r²SCAN gives SnIrO4 (tin iridium oxide) (Cmmm, orthorhombic) a permittivity at 633 nm (ε1) of 4.8 and a permittivity at 633 nm (ε2) of 0.31.

r²SCAN gives Nb12Pd3In (Pmmm) a permittivity at 633 nm (ε1) of -7.7 and a permittivity at 633 nm (ε2) of 32.

r²SCAN predicts that the Mn-Pd compound MnPd5 (P-62m, hexagonal) (remark: not the ground state) has a bulk modulus of 168 GPa.

r²SCAN+rVV10 gives VOCl3 (Pnma, orthorhombic) an elastic constant (C44) of 1.1 GPa, an elastic constant (C55) of 8.7 GPa and an elastic constant (C66) of 8.4 GPa.